DFT results

- Ir₂LiZr [P4/mmm]: vdW-DF3-opt1 (remark: doubtful) average Fermi velocity 4.823 10⁵ m/s
- L12 Co₃Ti [Pm3̄m], uniaxial [111] strain of +1.5%, laterally clamped: GGA-PBEsol average Fermi velocity 2.323 10⁵ m/s, largest atomic spin magnetic moment 1.039 μ_B, strain energy E_s 2.268 meV/atom
- Ti2MoPt [P4/mmm]: MS1 (remark: doubtful) average Fermi velocity 3.215 10⁵ m/s
- MoRhV₂ [Fm3̄m]: vdW-DF2 (remark: doubtful) average Fermi velocity 2.093 10⁵ m/s
- beta-zirconium monosilicide [Cmcm], (010) in-plane biaxial strain of +3%, no out-of-plane cell relaxation: HISS (remark: doubtful) average Fermi velocity 4.803 10⁵ m/s
- AgCd₂Pt [P4/mmm], with the lattice vectors of Mg₂PtAg: r²SCAN-L (remark: doubtful) average Fermi velocity 7.928 10⁵ m/s
- AgPtSr₂ [R3m]: rMS-RPBEl (remark: doubtful) average Fermi velocity 4.650 10⁵ m/s